DFT results

Crystal & Space group & Theory & Result \\
\hline
Ac3MgAlS7 & P63 & r²SCAN & minimum Al–S interatomic distance 2.22 angstrom; minimum Mg–S interatomic distance 2.61 angstrom; minimum Ac–S interatomic distance 2.97 angstrom \\
BaCoP & P21/c & r²SCAN & minimum Co–P interatomic distance 2.19 angstrom; minimum Ba–Co interatomic distance 3.18 angstrom \\
Ca3YB24 & Cmmm & r²SCAN & NN B–B separation 1.65 angstrom; minimum Ca–B interatomic distance 3.02 angstrom; minimum Y–B interatomic distance 3.03 angstrom \\
Ba2MnNbO6 & I4/mmm & r2SCAN+U & minimum Mn–O interatomic distance 1.95 angstrom; minimum Nb–O interatomic distance 1.97 angstrom; minimum Ba–O interatomic distance 2.81 angstrom \\
BaSr3Co4O12 & P1 & r2SCAN+U & minimum Co–O interatomic distance 1.82 angstrom; minimum Sr–O interatomic distance 2.52 angstrom; minimum Ba–O interatomic distance 2.68 angstrom \\
Hg3S2 & Fdd2 & r2SCAN+rVV10 & minimum Hg–S interatomic distance 2.38 angstrom; NN Hg–Hg separation 3.18 angstrom \\
Fe2TaSn & Fm-3m & r²SCAN & minimum Fe–Sn interatomic distance 2.67 angstrom; minimum Fe–Ta interatomic distance 2.67 angstrom \\
CrMnPtZn & F-43m & r²SCAN & minimum Cr–Mn interatomic distance 2.64 angstrom; minimum Mn–Pt interatomic distance 2.64 angstrom; minimum Pt–Zn interatomic distance 2.64 angstrom \\
BaZr4S8 & R-3m & r2SCAN+rVV10 & minimum Zr–S interatomic distance 2.57 angstrom; minimum Ba–S interatomic distance 3.10 angstrom \\
Tb2Co2Al & Immm & r²SCAN & NN Co–Co separation 2.27 angstrom; minimum Co–Al interatomic distance 2.57 angstrom; minimum Tb–Co interatomic distance 2.93 angstrom \\
CaCu10In & Pmmm & r²SCAN & NN Cu–Cu separation 2.43 angstrom; minimum Cu–In interatomic distance 2.74 angstrom; minimum Ca–Cu interatomic distance 2.91 angstrom \\
LaScIr2Ga2 & P-3m1 & r²SCAN & minimum Ir–Ga interatomic distance 2.52 angstrom; minimum Sc–Ga interatomic distance 2.87 angstrom; minimum La–Ir interatomic distance 3.30 angstrom \\
Ba6PdSe5 & C2/m & r2SCAN+rVV10 & minimum Ba–Pd interatomic distance 3.27 angstrom; minimum Ba–Se interatomic distance 3.29 angstrom \\
MnAlCm3S7 & P63 & r²SCAN & minimum Al–S interatomic distance 2.23 angstrom; minimum Mn–S interatomic distance 2.52 angstrom; dNN(Cm–S) 2.80 angstrom \\
CuIn2S4 & Imma & r²SCAN & minimum Cu–S interatomic distance 2.37 angstrom; minimum In–S interatomic distance 2.48 angstrom \\